{"formula": "CsYO2", "sg": "P63/mmc", "xc": "SevenNet-l3i5 (machine-learned potential)", "cell volume V (8 atoms) [Å³]": 151.7}
{"formula": "Be1 In2 Te4", "sg": "I-4", "xc": "optB88-vdW", "unit cell volume (Z = 2) [Å³]": 453.0}
{"formula": "Ba1 Ca1 Pb1", "sg": "Pnma", "xc": "GGA-PBEsol", "unit cell volume [Å³]": 451.2, "number of formula units Z": 4, "volume per atom [Å³]": 37.60}
{"formula": "HfPt2", "sg": "Fm-3m", "xc": "r²SCAN", "unit-cell volume (12 atoms) [Å³]": 239.2}
{"formula": "Ca5 In2 P6", "sg": "Pbam", "xc": "r²SCAN", "volume of the conventional unit cell [Å³]": 608.4, "number of formula units Z": 2, "volume per atom [Å³]": 23.40}
{"formula": "Be3 Ge4 Mg1 P8", "sg": "C2", "xc": "HSE", "cell volume V (32 atoms) [Å³]": 591.1}
{"formula": "Sc4Pb3Ge5", "sg": "Cm", "xc": "optPBE-vdW", "unit-cell volume (Z = 2) [Å³]": 526.0}
{"formula": "Ce1 Ga1 O3", "sg": "Pm-3m", "xc": "GGA-PBEsol", "volume of the unit cell (Z = 1) [Å³]": 56.84}
{"formula": "As7 B5 P1 Sc3", "sg": "Pm", "xc": "GGA-PBEsol", "unit cell volume (16 atoms) [Å³]": 260.5}
{"formula": "GaSb3SeTe5", "sg": "Pm", "xc": "DFT-LDA", "cell volume [Å³]": 292.6, "number of formula units Z": 1}
{"formula": "Bi2 Cl1 I1 Te2", "sg": "P3m1", "xc": "PET-MAD-S 1.6+D3(BJ) (machine-learned potential)", "cell volume [Å³]": 423.8, "number of formula units Z": 2, "volume per atom [Å³]": 35.32}
{"formula": "Cu5Fe", "sg": "Cmmm", "xc": "HSE12s", "unit cell volume [Å³]": 152.2, "number of formula units Z": 2}
{"formula": "Ge2 Ta1 V2", "sg": "P4/mbm", "xc": "r²SCAN", "volume of the unit cell [Å³]": 147.9, "number of formula units Z": 2}
{"formula": "Br6 Cs2 Th1", "sg": "Fm-3m", "xc": "r2SCAN+rVV10", "cell volume [Å³]": 1372, "number of formula units Z": 4, "volume per atom [Å³]": 38.10}
{"formula": "Mg3 S2 Se2 Zn1", "sg": "I4/mmm", "xc": "GGA-PBE", "unit cell volume [Å³]": 304.6, "number of formula units Z": 2}
{"formula": "TiVFe2", "sg": "Fm-3m", "xc": "r²SCAN", "conventional cell volume (16 atoms) [Å³]": 210.2}